First-principles data

Al5Pd3La2 (No. 72); DFT (r2SCAN); plasma frequency 2.52 eV; rms Fermi velocity 3.07 ×10⁵ m/s; resistivity times mean free path 26.2 ×10⁻¹⁶ Ω m²; lowest plasma frequency 2.01 eV; highest plasma frequency 3.18 eV; resistivity times mean free path along best axis 17.3 ×10⁻¹⁶ Ω m²
AuRh2Y2 (No. 127); DFT (r2SCAN); plasma frequency 3.57 eV; rms Fermi velocity 4.25 ×10⁵ m/s; resistivity times mean free path 17.4 ×10⁻¹⁶ Ω m²; lowest plasma frequency 3.38 eV; highest plasma frequency 3.93 eV; resistivity times mean free path along best axis 15.7 ×10⁻¹⁶ Ω m²